Within GGA-PBE, Co13Pr2B4 [P-6m2] (remark: 4f moments left out) is found to have a total magnetic moment of 11.53 μB/formula unit.
Co3CaGe2 [P6/mmm] was studied in r2SCAN meta-GGA, where its total magnetic moment equals 0.00 μB/formula unit.
MnNiYLaO6 [R3] was studied in r2SCAN meta-GGA, where its total magnetic moment equals 5.0 μB/formula unit.
Within r2SCAN meta-GGA, Ga5ZnTi4 [P4/m] is found to have a total magnetic moment of 0.00 μB/formula unit.
Within HSE06 hybrid DFT, Re3FeB4 [Pm] (remark: another spin order may be lower) is found to have a total magnetic moment of 3.37 μB/formula unit.
AlCoNbLi [P4_2/mmc] was studied in LAK (remark: another spin order may be lower), where its total magnetic moment equals 0.64 μB/formula unit.
Ca3Si4 [P2_1/m] was studied in r2SCAN meta-GGA, where its total magnetic moment equals 0.00 μB/formula unit.
ZnCa4O5 [I4] was studied in HSE06 hybrid DFT, where its total magnetic moment equals 0.00 μB/formula unit.
NiCa2LiH6 [Fm-3m] was studied in r2SCAN meta-GGA, where its total magnetic moment equals 0.00 μB/formula unit.
LiPdS [P4/nmm] was studied in r2SCAN meta-GGA (remark: the magnetic order is undecided), where its total magnetic moment equals 0.00 μB/formula unit.
HgAgKI4 [I-4] was studied in r²SCAN+rVV10, where its total magnetic moment equals 0.00 μB/formula unit.
Ba2Mn4PbGe3 [Amm2] was studied in r2SCAN meta-GGA (remark: doubtful: it relaxed to a cell whose proportions differ from the given one's by over 8%; another spin order may be lower), where its total magnetic moment equals 15.99 μB/formula unit.
AuCuK2Br6 [P2_1/c] was studied in r²SCAN+rVV10, where its total magnetic moment equals 0.00 μB/formula unit.
InBi2S4Cl [C2/m] was studied in r2SCAN meta-GGA, where its total magnetic moment equals 0.00 μB/formula unit.
Within WC, Al5Co6Nb [Cmmm] (remark: other calculations of this phase find no net moment) is found to have a total magnetic moment of 2.12 μB/formula unit.
Within B3LYP, AlZn7Cu16NdGe7S32 [Cm] (remark: 4f moments left out) is found to have a total magnetic moment of 0.00 μB/formula unit.